Simulation summary

When zinc-blende gallium bismide is calculated with MACE-MPA-0 (machine-learned potential), the unit-cell volume (Z = 4) is 259.8 Å³ and the volume per atom is 32.47 Å³.
We ran PET-MAD-S 1.6 (machine-learned potential) on Ta2SiGe3 (P3m1) (remark: doubtful: it relaxed to a cell whose proportions differ from the given one's by over 8%) and found that its cell volume is 133.8 Å³, its number of atoms in the cell is 6 and its volume per atom is 22.30 Å³.
When hafnium(IV) silicate (F4̄3m, No. 216) is calculated with r2SCAN+D3(BJ)-ATM, the volume of the conventional unit cell is 549.5 Å³ and the number of atoms in the cell is 24.
We ran DFT-LDA on CaGaGeH (P3m1, No. 156) and found that its unit cell volume (4 atoms) is 65.40 Å³.
We ran r2SCAN meta-GGA on technetium(VI) oxide (P4/nmm, No. 129) and found that its conventional cell volume (Z = 2) is 104.6 Å³.
We ran r2SCAN+rVV10 on CsGaC9SbTe (Cm) and found that its unit-cell volume is 987.5 Å³ and its number of formula units Z is 4.
When ZrCu₂Sn (P6₃/mmc, No. 194) is calculated with OFR2, the cell volume V (Z = 2) is 132.5 Å³ and the volume per atom is 16.56 Å³.
When HfTi₂Nb₄Mo (R3̄m, No. 166) is calculated with r2SCAN meta-GGA, the volume of the unit cell (hexagonal axes) is 427.9 Å³ and the number of formula units Z is 3.
We ran DFT-LDA on Zr₄AgZn (P4/mmm, No. 123) and found that its volume of the conventional unit cell is 116.9 Å³ and its number of formula units Z is 1.
We ran r2SCAN+rVV10 on K₅CuAs₂ (P6₃/mmc, No. 194) and found that its unit-cell volume (16 atoms) is 521.3 Å³ and its volume per atom is 32.58 Å³.
When AlGaSSe2 (Imm2) is calculated with PET-OMat-S (machine-learned potential), the volume of the unit cell (Z = 4) is 569.1 Å³.
We ran PET-OMat-S (machine-learned potential) on Hf₃Ti₂NbN₆ (Amm2, No. 38) and found that its volume of the unit cell is 262.4 Å³ and its number of atoms in the cell is 24.
We ran r2SCAN+U on TlNp₂Br₈ (P1̄, No. 2) and found that its unit cell volume is 342.0 Å³ and its number of formula units Z is 1.
When Sr₂ZrTiO₆ (Fm3̄m, No. 225) is calculated with rigid-ion Morse (force field), the volume of the conventional unit cell is 525.8 Å³ and the number of formula units Z is 4.
When Mg₃Pt₂Sn₄ (C2/m, No. 12) is calculated with BEEF-vdW, the cell volume V is 397.6 Å³ and the number of atoms in the cell is 18.
When CsAlCl4 (I41/a) is calculated with r2SCAN+rVV10, the unit cell volume (24 atoms) is 781.2 Å³ and the volume per atom is 32.55 Å³.